Calculated properties

compound  space group  case  experiment  theory  remark  result
MnP-type PtSi  -  -1.5% (100) biaxial strain  unstrained PtSi (B31, Pnma): band gap 0 eV (a metal, no gap)  mBEEF  -  calculated band gap 0.00 eV
1L GaTe on a TiTe2 electrode  -  -  -  r²SCAN+rVV10  -  unrelaxed interfacial cleavage energy 0.228 J/m2; interlayer spacing at the contact 3.77 angstrom; contact work function 5.021 eV; vacuum level with the sheet relative to that without it -0.203 eV
K2TaF8  P-1, No. 2  -  -  r²SCAN shifted to the HSE06 gap  -  direct-transition absorption onset at α = 1 × 10⁴ cm⁻¹ 4.40 eV; calculated optical absorption onset relative to E_g 0.02 eV; direct-transition absorption onset at α = 10 × 10⁴ cm⁻¹ 5.36 eV; absorption coefficient at 589 nm from direct transitions 0.00 per μm; ideal solar conversion efficiency of a 0.5 micron thick PV cell without phonon-assisted absorption 0.0 %
Ga5Al2SbAs6  R3m, No. 160  -  -  PBEsol  without LO-TO splitting  highest Γ-point phonon frequency 368 cm^-1
Na3LiTcO5  P-1  -  -  r²SCAN  -  electron DOS mass m_de 11 m_0; N_C (300 K) 9.5e+20 per cm³; CB1–CB2 separation within the CBM spin channel 0.02 eV; effective mass of a hole (m*_h) 36 m_0; m_dh* 16 m_0; 300 K effective density of valence-band states N_V 1.7e+21 per cm³
HfZnGe  I4/mmm  -  -  r²SCAN  -  maximum ρλ over the transport axes 28.6 ×10⁻¹⁶ Ω m²
K4CuNi3F12  Im-3m, No. 229  -  -  r²SCAN+U  -  electron DOS mass m_de 8.8 m_0; N_C (300 K) 6.6e+20 per cm³; CB1–CB2 separation within the CBM spin channel 3.03 eV; spin splitting between the conduction band edges 2.09 eV; effective mass of a hole (m*_h) 5.2 m_0; m_dh* 7.3 m_0
MoO3-II  -  native O interstitial  -  HSE06  -  ZPL (h⁺ capture at q = 0) 1.83 eV; lattice relaxation energy for hole capture by the 0 charge state 1.32 eV; ⟨ħω⟩ (h⁺ capture, initial q = 0) 81 meV; lower limit on the Huang–Rhys factor for hole capture by a center of charge 0 16.2; crossing-point barrier for nonradiative multiphonon hole capture by the center in charge state 0 0.05 eV
BaMgB2O5  C2, No. 5  +0.5% (100) biaxial strain  -  r²SCAN  -  ΔE vs. the undeformed cell 0.226 meV atom⁻¹; mean in-plane normal stress in the tension-positive convention 0.545 GPa
AgSbSe2  C2/c, No. 15  -  -  r²SCAN+rVV10  -  elastic modulus c44 10.5 GPa; elastic modulus c55 15.1 GPa; elastic modulus c66 18.4 GPa; elastic modulus c15 -3.4 GPa; elastic modulus c25 -2.0 GPa; elastic modulus c35 5.0 GPa
KCaBiBr6  P-31c  -  -  r²SCAN shifted to the HSE06 gap + SOC  -  long-wavelength refractive index 1.95; ε_∞ 3.82; RI at 589 nm 2.06; long-wavelength Δn 0.024; refractive-index anisotropy at 589 nm 0.031; Abbe number (ν_d) 10
LaSiF7  P21/c, No. 14  temperature: 300 K  -  r²SCAN  -  a-axis κ_ph within one 100 nm crystallite 1.4 W/(m K); lattice thermal conductivity κ_L of an individual 100 nm crystallite along the b axis 1.5 W/(m K); lattice thermal conductivity κ_L of an individual 100 nm crystallite along the c axis 1.6 W/(m K)
Rb2ThMo3O12  C2/c  -  -  r²SCAN  -  elastic modulus c44 22.6 GPa; elastic modulus c55 16.4 GPa; elastic modulus c66 20.2 GPa; elastic modulus c15 -7.9 GPa; elastic modulus c25 -1.1 GPa; elastic modulus c35 2.0 GPa
trigonal SnSe2(0001) grown on cubic Si(100), coincidence cell 3  -  -  -  r²SCAN+rVV10  -  shortest nearest-neighbor distance across the interface 2.37 angstrom; interface dipole potential 0.772 eV
monoclinic NbAs2(001) grown on rhombohedral MoS2(0001)  -  -  -  r²SCAN+rVV10  this method failed a lab check: work of separation  work of separation 1.06 J/m2
C8H4Cu2IN5  C2/c, No. 15  -  -  r²SCAN+rVV10  -  ΔE_hull 275 meV atom⁻¹; cohesive energy per atom 5.12 eV/atom; density 2.87 g/cm3; formation energy E_f calculated with spin–orbit coupling (SOC) 0.117 eV/atom
MgCd3SSe3  P3m1  -3% biaxial strain in the (0001) plane  -  HSE06  -  calculated direct band gap 1.909 eV; ΔE vs. the undeformed cell 14.51 meV atom⁻¹; mean in-plane normal stress in the tension-positive convention -2.794 GPa
MnFe2Ni3  P4/mmm  -  -  MEAM (force field)  -  lowest zone-center optical phonon frequency (negative if imaginary) 131.5 cm^-1
ordered Zr0.75Ti0.25O2  I-42m, No. 121  +0.8% (001) biaxial strain  -  HSE06  -  calculated direct band gap 5.185 eV
Mo(110)/Sr-terminated SrHfO3(101)  -  -  -  r²SCAN+rVV10  this method failed a lab check: a work of adhesion's change between two substrates  work of separation 1.09 J/m2; W_ad (capped at 2γ_metal) 1.09 J/m2; Young contact angle θ_Y 133 deg
MgMnSe2  P-4m2, No. 115  -  -  r²SCAN+rVV10  -  slope of ω(P) for the highest-energy phonon 6.9 cm-1/GPa; −d ln ω_max/d ln V 1.22; minimum Grüneisen coefficient of vibrational modes with wavenumbers of at least 50 cm-1 -2.2; bulk modulus (K) 53 GPa
Ba2Mg6AgGa  R-3m  -  -  r²SCAN  -  5d-projected local density of states at the Fermi level per eV per barium atom 0.93; 4d-projected local density of states at the Fermi level per eV per silver atom 0.026; 4s-projected local density of states at the Fermi level per eV per gallium atom 0.020; 4p-projected local density of states at the Fermi level per eV per gallium atom 0.35
tetragonal NiF2(100) grown on zircon-type HfSiO4(110)  -  -  -  r²SCAN+rVV10  -  work of separation 2.00 J/m2; shortest nearest-neighbor distance across the interface 2.01 angstrom; interface dipole potential -0.23 eV
chalcopyrite CdSnP2  I-42d, No. 122  -  static permittivity 11.8 (chalcopyrite)  r²SCAN  -  static ε_r 13.5